At the GGA-PBEsol level, TiWC2 in No. 166 shows a unit-cell volume (hexagonal axes, Z = 3) of 120.1 Å³ and a volume per atom of 10.01 Å³.
At the r²SCAN level, IrAgRb2Cl6 in No. 87 shows a unit cell volume (Z = 2) of 511.3 Å³ and a volume per atom of 25.57 Å³.
According to GGA-PBEsol, Sc4PdPt2Ga in R-3m has a cell volume (hexagonal axes, Z = 3) of 422.0 Å³.
According to r²SCAN, Al2NiMn in No. 139 has a cell volume (8 atoms) of 101.9 Å³.
According to HSE12s, AuTa in No. 63 has a cell volume of 139.4 Å³ and a number of atoms in the cell of 8.
At the vdW-DF3-opt2 level, CuLa3GeSe7 in No. 173 shows a conventional cell volume (Z = 2) of 607.4 Å³.
According to r²SCAN+rVV10, Pd3Cs2S4 in No. 69 has a cell volume (36 atoms) of 933.1 Å³.
At the r²SCAN level, Fe2CaSi2 in No. 139 shows a volume of the unit cell (10 atoms) of 158.0 Å³.
At the PET-OMAD-S (machine-learned potential) level, ScBN2 in R3m shows a cell volume V (hexagonal axes) of 117.7 Å³, a number of formula units Z of 3 and a volume per atom of 9.805 Å³.
According to r²SCAN-L, CaSrS2O8 in No. 148 has a unit-cell volume (hexagonal axes) of 462.0 Å³, a number of formula units Z of 3 and a volume per atom of 12.83 Å³.
At the r²SCAN level, PbYb2Li in No. 225 shows a unit cell volume (Z = 4) of 434.1 Å³.
According to rev-vdW-DF2, Zr2HfSSe5 in No. 156 has a unit cell volume of 221.2 Å³ and a number of formula units Z of 1.
According to r²SCAN, GaAgS2 in No. 14 has a unit-cell volume (16 atoms) of 341.0 Å³ and a volume per atom of 21.31 Å³.
At the GGA-PBEsol level, Ru in No. 229 shows a unit-cell volume of 27.49 Å³, a number of atoms in the cell of 2 and a volume per atom of 13.75 Å³.
According to DFT-LDA, Mo3Nb in No. 65 has a cell volume V (8 atoms) of 125.0 Å³ and a volume per atom of 15.63 Å³.
At the B1WC level, AlGaAu2Se4 in No. 121 shows a cell volume of 380.6 Å³, a number of formula units Z of 2 and a volume per atom of 23.79 Å³.